First-principles data

orthorhombic AgHg2PO4 (Pbam); DFT-r2SCAN; mean Bader charge (Ag) 0.52 e; mean Bader charge (Hg) 0.71 e; mean Bader charge (P) 3.86 e; mean Bader charge (O) -1.45 e
ScTiSbO6 (P6322); r2SCAN+rVV10; volume 11.6 Å³/atom
titanium(0001) [P6_3/mmc]/GST124(0001) [R-3m] interface; r2SCAN+rVV10; shortest distance across 2.56 Å
C10H8O2 (P-1); r2SCAN+rVV10 shifted to the HSE06 gap; onset of direct absorption at 1 per μm 3.84 eV; computed onset above band gap 0.06 eV; onset of direct absorption at 10 per μm 3.86 eV; direct absorption at 589 nm 0.00 per μm; efficiency of an ideal solar cell 0.5 μm thick by direct absorption 0.2 %
La5Pd2Pt5 (C2/m); DFT-r2SCAN; unscreened plasma energy of free electrons 2.95 eV; least unscreened plasma energy over polarisations 2.66 eV; lowest plasmon 11.09 eV; sunlight absorbed by an opaque piece 48 %; daylight through a 10 nm film 30 %; width of hyperbolic range 0.00 eV
Ga0.633Ru0.367Sb (F-43m), statistically disordered mixed crystal; r2SCAN+rVV10 (remark: The cell didn't keep the structure that is given, since its atoms moved up to 2.6 Å from their sites and it was strained by 10%, so its values are those of a distorted form); volume 24.1 Å³/atom
trigonal CrNb2S4 (P-3m1); r2SCAN+rVV10; density 5.08 g/cm³; energy above competing phases 98 meV/atom; cohesive energy 5.41 eV/atom; states at Fermi level 0.25 per eV per atom
rhombohedral YRh12B6 (R-3m); DFT-r2SCAN; plasma frequency 3.11 eV; rms Fermi velocity 2.56 ×10⁵ m/s; resistivity times mean free path 14.2 ×10⁻¹⁶ Ω m²; lowest plasma frequency 3.02 eV; highest plasma frequency 3.29 eV; resistivity times mean free path along best axis 14.0 ×10⁻¹⁶ Ω m²
monoclinic CsTl2MoBr6 (P2_1/c); r2SCAN+U+rVV10; electrons per atom (filled shells, Cs 5p) 6.0; band centre from the valence band top (filled shells, Cs 5p) -7.63 eV; electrons per atom (filled shells, Tl 6s) 1.9; band centre from the valence band top (filled shells, Tl 6s) -3.84 eV; electrons per atom (filled shells, Tl 6p) 0.9; electrons per atom (filled shells, Mo 4d) 4.6
orthorhombic Lu2Au (Pnma); DFT-r2SCAN; mean Bader charge (Lu) 1.42 e; mean Bader charge (Au) -2.85 e
amorphous Ta2O5, Gd on Ta's site; DFT-HSE06 (remark: this method failed its lab check; a learned potential made the glass); standard deviation over sites of the transition level above valence band (0/-1) 0.51 eV; standard deviation over sites of the transition level above valence band (-1/-2) 0.35 eV; standard deviation over sites of the transition level above valence band (0/-2) 0.40 eV
tetragonal CrPd12In3 (P4/mmm); DFT-r2SCAN; states at the Fermi level per eV per atom of its element (Cr 3d) 1.10; states at the Fermi level per eV per atom of its element (Pd 4d) 0.73; states at the Fermi level per eV per atom of its element (In 5s) 0.14; states at the Fermi level per eV per atom of its element (In 5p) 0.14